Calculated properties

Task: estimate the r2SCAN+U result for La4MgMo2O12 (space group C2/m).
Answer: formation energy -3.06 eV atom⁻¹

Q: What does HSE06 give for Ga2BP2As (space group I-4m2, No. 119)?
A: The calculated min. direct gap is 1.216 eV.

Q: What does HISS+SOC give for PtPd3Ge2Si2 (space group Amm2, No. 38)?
A: The density of states within about 0.2 eV of the Fermi energy is 0.174 states/eV per atom.

Q: What does r2SCAN+U give for delafossite AgFeO2 (space group R-3m, No. 166) (600 K)?
A: The single-grain lattice thermal conductivity κl (a axis, 100 nm grain) is 6.2 W m⁻¹ K⁻¹, the lattice thermal conductivity along the b axis within a single 100 nm grain is 6.2 W m⁻¹ K⁻¹ and the c-axis κph within one 100 nm crystallite is 7.5 W m⁻¹ K⁻¹.

Q: What does r²SCAN give for Ta7Nb2Pd (space group P-1, No. 2) (remark: metallic, and in good metals electrons carry most of the heat)?
A: The B/G is 3.31, the longitudinal elastic wave velocity (vl) is 4.34 km/s, the shear wave velocity is 2.02 km/s, the Debye velocity is 2.27 km/s, the Debye temperature θD is 259 K and the minimum lattice thermal conductivity κ_min is 0.69 W m⁻¹ K⁻¹.

Task: estimate the r2SCAN+rVV10 result for CaZnF4 (001) grown on Cu2ZnSnS4 (100).
Answer: shortest interfacial contact distance 1.94 Å

Q: What does r2SCAN+rVV10 give for C5H10N10O2 (space group P-1, No. 2)?
A: The effective mass mn* for electrons 22° away from the a axis is 9.8 m0 and the electron effective mass along a direction 21° from [110] is 17 m0.

Q: What does G0W0@PBEsol give for Mn3Bi2Sb (space group P63/mmc, No. 194) (start: PBEsol)?
A: The electron lifetime at 2 eV (G0W0 on PBEsol) is 2.3 fs, the hot-electron inelastic scattering length at 2 eV by G0W0 starting from PBEsol is 1.1 nm, the τh at 2 eV (G₀W₀, PBEsol starting point) is 5.3 fs, the hole inelastic mean free path at 2 eV (G0W0 on top of PBEsol) is 1.3 nm, the hot-electron inelastic scattering length at 5 eV by G0W0 starting from PBEsol is 1.0 nm and the majority-to-minority electron IMFP ratio λ↑/λ↓ at 2 eV from G₀W₀ with a PBEsol starting point is 8.8.

Task: estimate the r2SCAN+U shifted to the HSE06 gap result for Na3Sr2WO6 (space group C2/m, No. 12).
Answer: refractive index nb at 589 nm 1.92, refractive index n at 33° from [100] (λ = 589 nm) 1.94 and refractive index (589 nm, 13° from c) 1.95

Task: estimate the r²SCAN result for Ni2AsP (space group P21/c).
Answer: width of the hyperbolic frequency range 0.00 eV and average imaginary part of the interband relative permittivity (800–2500 nm) 48

Q: What does r2SCAN+U give for Sr5Ca3Mn7TiO24 (space group Cm, No. 8)?
A: The magnetization M is 0.07 μB/atom.

Q: What does r²SCAN give for Ta5V5Ge6 (space group Amm2, No. 38)?
A: The magnetization M is 0.00 μB/atom.

Q: What does r2SCAN+rVV10 shifted to the HSE06 gap give for KNaPaCl6 (space group P-31c, No. 163)?
A: The n(0) is 1.61, the optical dielectric constant is 2.59, the refractive index at 589 nm is 1.63, the Δn (long-wavelength limit) is 0.011, the refractive-index anisotropy at 589 nm is 0.012 and the Abbe value is 47.

Q: What does r²SCAN give for Nd2CuScS5 (space group Cmc21, No. 36) (remark: 4f levels left out)?
A: The calculated minimum direct band gap is 0.51 eV.

Q: What does r²SCAN give for CrAl3 (space group Pm-3m)?
A: The absorption cross section per unit volume of a small sphere in water from 400 to 700 nm is 12 μm²/μm³ and the absorption cross section per unit volume of a small sphere in water from 700 to 1350 nm is 4.9 μm²/μm³.

Task: estimate the r²SCAN result for Nb2FeZn3 (space group R-3m, No. 166).
Answer: magnetization M 0.00 μB/atom